Computed values

- Ca2IrPtN (No. 123): r2SCAN meta-GGA free-carrier plasma frequency 4.41 eV, √⟨v_F²⟩ 7.11 ×10⁵ m/s, product of resistivity and mean free path 19.2 ×10⁻¹⁶ Ω m², smallest principal plasma frequency 2.15 eV, maximum plasma frequency 7.02 eV, product of resistivity and electron mean free path along the most favourable axis 8.12 ×10⁻¹⁶ Ω m²
- BiCd2HfO6 (R3): r2SCAN meta-GGA free-carrier plasma frequency 1.07 eV, √⟨v_F²⟩ 2.01 ×10⁵ m/s, product of resistivity and mean free path 96.0 ×10⁻¹⁶ Ω m², smallest principal plasma frequency 1.06 eV, maximum plasma frequency 1.08 eV, product of resistivity and electron mean free path along the most favourable axis 89.3 ×10⁻¹⁶ Ω m²
- Pt7Ga (No. 225): r2SCAN meta-GGA free-carrier plasma frequency 5.28 eV, √⟨v_F²⟩ 3.66 ×10⁵ m/s, product of resistivity and mean free path 6.88 ×10⁻¹⁶ Ω m²
- HfTa2Ru (No. 71): r2SCAN meta-GGA free-carrier plasma frequency 5.37 eV, √⟨v_F²⟩ 6.54 ×10⁵ m/s, product of resistivity and mean free path 11.6 ×10⁻¹⁶ Ω m², smallest principal plasma frequency 3.89 eV, maximum plasma frequency 6.06 eV, product of resistivity and electron mean free path along the most favourable axis 9.29 ×10⁻¹⁶ Ω m²
- CrPd6Cu5 (No. 65): r2SCAN meta-GGA free-carrier plasma frequency 2.95 eV, √⟨v_F²⟩ 3.27 ×10⁵ m/s, product of resistivity and mean free path 22.7 ×10⁻¹⁶ Ω m², smallest principal plasma frequency 2.85 eV, maximum plasma frequency 3.12 eV, product of resistivity and electron mean free path along the most favourable axis 20.6 ×10⁻¹⁶ Ω m²
- TiV2Se4S2 (No. 156): r2SCAN+rVV10 free-carrier plasma frequency 0.45 eV, √⟨v_F²⟩ 1.07 ×10⁵ m/s, product of resistivity and mean free path 294 ×10⁻¹⁶ Ω m², smallest principal plasma frequency 0.09 eV, maximum plasma frequency 0.55 eV, product of resistivity and electron mean free path along the most favourable axis 200 ×10⁻¹⁶ Ω m²
- Mg2Ir2Al (No. 127): r2SCAN meta-GGA free-carrier plasma frequency 4.04 eV, √⟨v_F²⟩ 8.24 ×10⁵ m/s, product of resistivity and mean free path 27.1 ×10⁻¹⁶ Ω m², smallest principal plasma frequency 2.65 eV, maximum plasma frequency 5.91 eV, product of resistivity and electron mean free path along the most favourable axis 13.2 ×10⁻¹⁶ Ω m²
- Ca3MgRh8 (R3m): r2SCAN meta-GGA free-carrier plasma frequency 4.35 eV, √⟨v_F²⟩ 3.35 ×10⁵ m/s, product of resistivity and mean free path 10.0 ×10⁻¹⁶ Ω m², smallest principal plasma frequency 4.15 eV, maximum plasma frequency 4.44 eV, product of resistivity and electron mean free path along the most favourable axis 9.63 ×10⁻¹⁶ Ω m²
- Sc3ZrSb2 (No. 115): r2SCAN meta-GGA free-carrier plasma frequency 2.39 eV, √⟨v_F²⟩ 2.76 ×10⁵ m/s, product of resistivity and mean free path 24.5 ×10⁻¹⁶ Ω m², smallest principal plasma frequency 1.62 eV, maximum plasma frequency 2.69 eV, product of resistivity and electron mean free path along the most favourable axis 19.5 ×10⁻¹⁶ Ω m²
- Ba3In5 (Cmcm): r2SCAN meta-GGA free-carrier plasma frequency 2.10 eV, √⟨v_F²⟩ 3.97 ×10⁵ m/s, product of resistivity and mean free path 46.7 ×10⁻¹⁶ Ω m², smallest principal plasma frequency 1.66 eV, maximum plasma frequency 2.72 eV, product of resistivity and electron mean free path along the most favourable axis 26.7 ×10⁻¹⁶ Ω m²
- SrCuGe (No. 187): r2SCAN meta-GGA free-carrier plasma frequency 4.78 eV, √⟨v_F²⟩ 5.91 ×10⁵ m/s, product of resistivity and mean free path 14.7 ×10⁻¹⁶ Ω m², smallest principal plasma frequency 2.17 eV, maximum plasma frequency 5.65 eV, product of resistivity and electron mean free path along the most favourable axis 11.3 ×10⁻¹⁶ Ω m²
- Tb2BiO2 (No. 139): r2SCAN meta-GGA free-carrier plasma frequency 4.75 eV, √⟨v_F²⟩ 12.2 ×10⁵ m/s, product of resistivity and mean free path 26.5 ×10⁻¹⁶ Ω m², smallest principal plasma frequency 0.28 eV, maximum plasma frequency 5.82 eV, product of resistivity and electron mean free path along the most favourable axis 17.7 ×10⁻¹⁶ Ω m²
- DyNiC2 (No. 38): r2SCAN meta-GGA free-carrier plasma frequency 3.25 eV, √⟨v_F²⟩ 4.28 ×10⁵ m/s, product of resistivity and mean free path 20.9 ×10⁻¹⁶ Ω m², smallest principal plasma frequency 1.96 eV, maximum plasma frequency 4.62 eV, product of resistivity and electron mean free path along the most favourable axis 10.2 ×10⁻¹⁶ Ω m²
- Sc2PtAlS (No. 129): r2SCAN meta-GGA free-carrier plasma frequency 4.01 eV, √⟨v_F²⟩ 4.71 ×10⁵ m/s, product of resistivity and mean free path 15.4 ×10⁻¹⁶ Ω m², smallest principal plasma frequency 1.83 eV, maximum plasma frequency 4.74 eV, product of resistivity and electron mean free path along the most favourable axis 11.2 ×10⁻¹⁶ Ω m²
- Mg2AgAu3 (No. 12): r2SCAN meta-GGA free-carrier plasma frequency 6.09 eV, √⟨v_F²⟩ 10.2 ×10⁵ m/s, product of resistivity and mean free path 14.1 ×10⁻¹⁶ Ω m², smallest principal plasma frequency 5.76 eV, maximum plasma frequency 6.37 eV, product of resistivity and electron mean free path along the most favourable axis 12.7 ×10⁻¹⁶ Ω m²
- VCuSb (I4/mmm): r2SCAN meta-GGA free-carrier plasma frequency 4.30 eV, √⟨v_F²⟩ 4.90 ×10⁵ m/s, product of resistivity and mean free path 13.8 ×10⁻¹⁶ Ω m², smallest principal plasma frequency 2.47 eV, maximum plasma frequency 4.97 eV, product of resistivity and electron mean free path along the most favourable axis 10.6 ×10⁻¹⁶ Ω m²